{"formula": "tetragonal CoGaMo", "sg": "I4mm", "xc": "r2SCAN", "interband ε2 (0.5 eV)": 32, "interband ε2 (0.75 eV)": 26, "interband ε2 (1 eV)": 27, "interband ε2 (1.25 eV)": 29, "interband ε2 (1.5 eV)": 38, "interband ε2 (2 eV)": 30}
{"formula": "orthorhombic strontium monogermanide", "sg": "Pnma", "xc": "r2SCAN", "interband ε2 (3 eV)": 12, "interband ε2 (5 eV)": 6.7}
{"formula": "orthorhombic Al₃LaNi₂", "sg": "Cmcm", "xc": "r2SCAN", "interband ε2 (0.5 eV)": 57, "interband ε2 (0.75 eV)": 45, "interband ε2 (1 eV)": 29, "interband ε2 (1.25 eV)": 26, "interband ε2 (1.5 eV)": 20, "interband ε2 (2 eV)": 18}
{"formula": "hexagonal C₂GeNNb₄", "sg": "P6̄m2", "xc": "r2SCAN", "interband ε2 (3 eV)": 14, "interband ε2 (5 eV)": 10}